{"formula": "cubic GeTe(111)/Ac2O3(0001)", "xc": "r2SCAN+rVV10 with HSE06 band edges", "valence band offset ΔEv (positive if lower in Ac2O3) [eV]": 1.90, "conduction band offset ΔEc (positive if lower in Ac2O3) [eV]": -2.70}
{"formula": "CoNi2Bi2S2", "sg": "C2/m", "xc": "DFT (r2SCAN)", "mean Bader charge on cobalt atoms [e]": 0.26, "mean Bader charge on nickel atoms [e]": 0.12, "mean Bader charge on bismuth atoms [e]": 0.48, "mean Bader charge on sulfur atoms [e]": -0.73}